With HSE06 + spin-orbit coupling, we obtain for a GaP/Al<sub>0.25</sub>Ga<sub>0.75</sub>As<sub>0.1875</sub>P<sub>0.8125</sub> heterostructure grown on GaP(001) a conduction-band edge of the second layer above that of the first layer of -0.150 eV, a valence-band edge of the first layer above that of the second layer of -0.017 eV, a calculated band gap E<sub>g</sub> of the first layer of 2.218 eV and a calculated band gap E<sub>g</sub> of the second layer of 2.052 eV.
Calculations on an AlSb/In<sub>0.5</sub>Al<sub>0.5</sub>P<sub>0.4375</sub>Sb<sub>0.5625</sub> heterostructure grown on GaSb(001) with HSE06 + spin-orbit coupling yield a conduction-band edge of the second layer above that of the first layer of -0.317 eV, a valence-band edge of the first layer above that of the second layer of 0.107 eV, a calculated band gap E<sub>g</sub> of the first layer of 1.456 eV and a calculated band gap E<sub>g</sub> of the second layer of 1.247 eV.
Calculations on GaAs0.0625Sb0.9375/AlSb on GaSb(001) with HSE06 + spin-orbit coupling yield a conduction-band edge of the second layer above that of the first layer of 0.520 eV, a valence-band edge of the first layer above that of the second layer of 0.437 eV, a calculated band gap E<sub>g</sub> of the first layer of 0.500 eV and a calculated band gap E<sub>g</sub> of the second layer of 1.46 eV.
Calculations on an In<sub>0.125</sub>Al<sub>0.4375</sub>Ga<sub>0.4375</sub>As/In<sub>0.1875</sub>Al<sub>0.3125</sub>Ga<sub>0.5</sub>P heterostructure grown on GaAs(001) with HSE06 + spin-orbit coupling yield a conduction-band edge of the second layer above that of the first layer of -0.174 eV, a valence-band edge of the first layer above that of the second layer of 0.373 eV, a calculated band gap E<sub>g</sub> of the first layer of 1.746 eV and a calculated band gap E<sub>g</sub> of the second layer of 1.946 eV.
Calculations on a Ge/Mg<sub>0.875</sub>Zn<sub>0.125</sub>S heterostructure grown on GaAs(110) with HSE06 + spin-orbit coupling (remark: this method failed a lab check: barrier for electrons) yield a conduction-band edge of the second layer above that of the first layer of 0.437 eV.
With HSE06 + spin-orbit coupling, we obtain for a Cd<sub>0.5</sub>Hg<sub>0.5</sub>Te/CdTe heterostructure grown on CdTe(001) a conduction-band edge of the second layer above that of the first layer of 0.591 eV, a valence-band edge of the first layer above that of the second layer of 0.250 eV, a calculated band gap E<sub>g</sub> of the first layer of 0.425 eV and a calculated band gap E<sub>g</sub> of the second layer of 1.266 eV.
With HSE06 + spin-orbit coupling, we obtain for an InSb/Al<sub>0.1875</sub>In<sub>0.8125</sub>Sb heterostructure grown on InP<sub>0.1875</sub>Sb<sub>0.8125</sub>(001) a conduction-band edge of the second layer above that of the first layer of 0.210 eV, a valence-band edge of the first layer above that of the second layer of 0.123 eV, a calculated band gap E<sub>g</sub> of the first layer of 0.108 eV and a calculated band gap E<sub>g</sub> of the second layer of 0.441 eV.
Calculations on a Sr0.5Ba0.5TiO3/BaTi0.75Hf0.25O3 heterostructure grown on Sr0.5Ba0.5TiO3(001) with a dielectric-dependent hybrid + spin-orbit coupling (remark: this method failed a lab check: barrier for electrons) yield a conduction-band edge of the second layer above that of the first layer of -0.093 eV.
With HSE06 + spin-orbit coupling, we obtain for Al0.125Ga0.875N/GaN on GaN(10−10) a conduction-band edge of the second layer above that of the first layer of -0.124 eV, a calculated band gap E<sub>g</sub> of the first layer of 3.418 eV and a calculated band gap E<sub>g</sub> of the second layer of 3.222 eV.
Calculations on a Ge/In<sub>0.125</sub>Ga<sub>0.875</sub>As<sub>0.5625</sub>P<sub>0.4375</sub> heterostructure grown on AlAs<sub>0.875</sub>P<sub>0.125</sub>(110) with HSE06 + spin-orbit coupling (remark: this method failed a lab check: barrier for electrons) yield a conduction-band edge of the second layer above that of the first layer of 0.123 eV.
With HSE06 + spin-orbit coupling, we obtain for a ZnTe<sub>0.75</sub>Se<sub>0.25</sub>/Mg<sub>0.875</sub>Zn<sub>0.125</sub>Se heterostructure grown on InP(001) a conduction-band edge of the second layer above that of the first layer of -0.172 eV, a valence-band edge of the first layer above that of the second layer of 1.604 eV, a calculated band gap E<sub>g</sub> of the first layer of 1.864 eV and a calculated band gap E<sub>g</sub> of the second layer of 3.296 eV.
With HSE06 + spin-orbit coupling, we obtain for a Hg<sub>0.375</sub>Cd<sub>0.625</sub>Se<sub>0.5625</sub>Te<sub>0.4375</sub>/CdTe heterostructure grown on CdTe(001) a conduction-band edge of the second layer above that of the first layer of 0.839 eV, a valence-band edge of the first layer above that of the second layer of 0.012 eV, a calculated band gap E<sub>g</sub> of the first layer of 0.416 eV and a calculated band gap E<sub>g</sub> of the second layer of 1.266 eV.
Calculations on a SrSnO<sub>3</sub>/PbTi<sub>0.25</sub>Zr<sub>0.75</sub>O<sub>3</sub> heterostructure grown on CaZrO<sub>3</sub>(001) with a dielectric-dependent hybrid + spin-orbit coupling (remark: this method failed a lab check: barrier for electrons) yield a conduction-band edge of the second layer above that of the first layer of 0.131 eV.
Calculations on a Ga<sub>0.5</sub>In<sub>0.5</sub>As/In<sub>0.875</sub>Al<sub>0.125</sub>As<sub>0.3125</sub>P<sub>0.6875</sub> heterostructure grown on InP(001) with HSE06 + spin-orbit coupling yield a conduction-band edge of the second layer above that of the first layer of 0.310 eV, a valence-band edge of the first layer above that of the second layer of 0.326 eV, a calculated band gap E<sub>g</sub> of the first layer of 0.652 eV and a calculated band gap E<sub>g</sub> of the second layer of 1.29 eV.
With HSE06 + spin-orbit coupling, we obtain for a CdTe/Mg<sub>0.625</sub>Cd<sub>0.375</sub>Te heterostructure grown on CdTe(001) a conduction-band edge of the second layer above that of the first layer of 0.558 eV, a valence-band edge of the first layer above that of the second layer of 0.394 eV, a calculated band gap E<sub>g</sub> of the first layer of 1.27 eV and a calculated band gap E<sub>g</sub> of the second layer of 2.22 eV.
Calculations on Al0.625Ga0.375As0.625P0.375/AlAs0.6875P0.3125 on AlAs(001) with HSE06 + spin-orbit coupling yield a conduction-band edge of the second layer above that of the first layer of -0.173 eV, a valence-band edge of the first layer above that of the second layer of 0.202 eV, a calculated band gap E<sub>g</sub> of the first layer of 1.879 eV and a calculated band gap E<sub>g</sub> of the second layer of 1.909 eV.
Calculations on an In0.3125Ga0.6875As0.25P0.75/Ga0.625In0.375P heterostructure grown on Ga0.625In0.375P(001) with HSE06 + spin-orbit coupling yield a conduction-band edge of the second layer above that of the first layer of 0.078 eV, a valence-band edge of the first layer above that of the second layer of 0.182 eV, a calculated band gap E<sub>g</sub> of the first layer of 1.798 eV and a calculated band gap E<sub>g</sub> of the second layer of 2.057 eV.
With HSE06 + spin-orbit coupling, we obtain for Hg0.25Cd0.75S0.8125Se0.1875/MgSe0.9375Te0.0625 on InP(001) a conduction-band edge of the second layer above that of the first layer of 1.522 eV, a valence-band edge of the first layer above that of the second layer of 0.223 eV, a calculated band gap E<sub>g</sub> of the first layer of 1.439 eV and a calculated band gap E<sub>g</sub> of the second layer of 3.183 eV.
With HSE06 + spin-orbit coupling, we obtain for In0.25Al0.6875Ga0.0625P/AlP on GaP(001) a conduction-band edge of the second layer above that of the first layer of -0.117 eV, a valence-band edge of the first layer above that of the second layer of 0.295 eV, a calculated band gap E<sub>g</sub> of the first layer of 2.03 eV and a calculated band gap E<sub>g</sub> of the second layer of 2.20 eV.
With HSE06 + spin-orbit coupling, we obtain for an AlAs/Al<sub>0.3125</sub>Ga<sub>0.6875</sub>As<sub>0.875</sub>Sb<sub>0.125</sub> heterostructure grown on AlAs<sub>0.9375</sub>P<sub>0.0625</sub>(001) a conduction-band edge of the second layer above that of the first layer of 0.152 eV, a valence-band edge of the first layer above that of the second layer of -0.649 eV, a calculated band gap E<sub>g</sub> of the first layer of 1.974 eV and a calculated band gap E<sub>g</sub> of the second layer of 1.478 eV.
Calculations on a GaP/Ga<sub>0.875</sub>In<sub>0.125</sub>P heterostructure grown on GaP(001) with HSE06 + spin-orbit coupling yield a conduction-band edge of the second layer above that of the first layer of -0.037 eV, a valence-band edge of the first layer above that of the second layer of -0.076 eV, a calculated band gap E<sub>g</sub> of the first layer of 2.218 eV and a calculated band gap E<sub>g</sub> of the second layer of 2.106 eV.
With HSE06 + spin-orbit coupling, we obtain for a Si/Ge<sub>0.4375</sub>Si<sub>0.5625</sub> heterostructure grown on Si<sub>0.75</sub>Ge<sub>0.25</sub>(001) a conduction-band edge of the second layer above that of the first layer of 0.307 eV, a valence-band edge of the first layer above that of the second layer of -0.333 eV, a calculated band gap E<sub>g</sub> of the first layer of 0.961 eV and a calculated band gap E<sub>g</sub> of the second layer of 0.936 eV.
With HSE06 + spin-orbit coupling, we obtain for GaAs/In0.5Ga0.5As0.9375P0.0625 on GaAs(001) a conduction-band edge of the second layer above that of the first layer of -0.319 eV, a valence-band edge of the first layer above that of the second layer of -0.152 eV, a calculated band gap E<sub>g</sub> of the first layer of 1.304 eV and a calculated band gap E<sub>g</sub> of the second layer of 0.833 eV.
With HSE06 + spin-orbit coupling, we obtain for a GaP<sub>0.5625</sub>As<sub>0.4375</sub>/AlP<sub>0.3125</sub>As<sub>0.6875</sub> heterostructure grown on GaAs(110) a conduction-band edge of the second layer above that of the first layer of -0.164 eV, a valence-band edge of the first layer above that of the second layer of 0.483 eV, a calculated band gap E<sub>g</sub> of the first layer of 1.66 eV and a calculated band gap E<sub>g</sub> of the second layer of 1.98 eV.
With HSE06 + spin-orbit coupling, we obtain for a GaN/Ga<sub>0.875</sub>Al<sub>0.125</sub>N heterostructure grown on Al<sub>0.3125</sub>Ga<sub>0.6875</sub>N(0001) a conduction-band edge of the second layer above that of the first layer of 0.137 eV, a calculated band gap E<sub>g</sub> of the first layer of 3.272 eV and a calculated band gap E<sub>g</sub> of the second layer of 3.517 eV.
Calculations on a Cd<sub>0.5</sub>Zn<sub>0.5</sub>Se/Zn<sub>0.375</sub>Mg<sub>0.625</sub>Se<sub>0.875</sub>Te<sub>0.125</sub> heterostructure grown on InP(001) with HSE06 + spin-orbit coupling yield a conduction-band edge of the second layer above that of the first layer of 0.700 eV, a valence-band edge of the first layer above that of the second layer of 0.123 eV, a calculated band gap E<sub>g</sub> of the first layer of 1.75 eV and a calculated band gap E<sub>g</sub> of the second layer of 2.57 eV.
Calculations on Si/Si0.1875Ge0.8125 on Si(001) with HSE06 + spin-orbit coupling yield a conduction-band edge of the second layer above that of the first layer of 0.298 eV, a valence-band edge of the first layer above that of the second layer of -0.850 eV, a calculated band gap E<sub>g</sub> of the first layer of 1.123 eV and a calculated band gap E<sub>g</sub> of the second layer of 0.571 eV.
Calculations on an In<sub>0.5625</sub>Ga<sub>0.4375</sub>As<sub>0.5</sub>P<sub>0.5</sub>/In<sub>0.4375</sub>Ga<sub>0.5625</sub>As<sub>0.5625</sub>P<sub>0.4375</sub> heterostructure grown on GaAs<sub>0.75</sub>Sb<sub>0.25</sub>(001) with HSE06 + spin-orbit coupling yield a conduction-band edge of the second layer above that of the first layer of 0.025 eV, a valence-band edge of the first layer above that of the second layer of -0.016 eV, a calculated band gap E<sub>g</sub> of the first layer of 1.188 eV and a calculated band gap E<sub>g</sub> of the second layer of 1.197 eV.
Calculations on a SrGeO<sub>3</sub>/BiAlO<sub>3</sub> heterostructure grown on BiAlO<sub>3</sub>(001) with a dielectric-dependent hybrid + spin-orbit coupling (remark: this method failed a lab check: barrier for electrons) yield a conduction-band edge of the second layer above that of the first layer of 1.316 eV.
Calculations on AlSb/GaSb on AlSb(110) with HSE06 + spin-orbit coupling yield a conduction-band edge of the second layer above that of the first layer of -0.607 eV, a valence-band edge of the first layer above that of the second layer of -0.495 eV, a calculated band gap E<sub>g</sub> of the first layer of 1.54 eV and a calculated band gap E<sub>g</sub> of the second layer of 0.441 eV. In the lab, the interface of GaSb with AlSb shows a conduction band offset of 0.49 eV (AlSb's edge is the higher) and a valence band offset of 0.4 eV (GaSb's edge is the higher, 300 K).
With HSE06 + spin-orbit coupling, we obtain for an InP/In<sub>0.8125</sub>Al<sub>0.1875</sub>As<sub>0.375</sub>P<sub>0.625</sub> heterostructure grown on InP(001) a conduction-band edge of the second layer above that of the first layer of 0.078 eV, a valence-band edge of the first layer above that of the second layer of -0.097 eV, a calculated band gap E<sub>g</sub> of the first layer of 1.384 eV and a calculated band gap E<sub>g</sub> of the second layer of 1.365 eV.
With a dielectric-dependent hybrid + spin-orbit coupling, we obtain for Ca0.5Pb0.5Sn0.75Ti0.25O3/KTa0.75Nb0.25O3 on KTa0.75Nb0.25O3(001) (remark: this method failed a lab check: barrier for electrons) a conduction-band edge of the second layer above that of the first layer of -1.152 eV.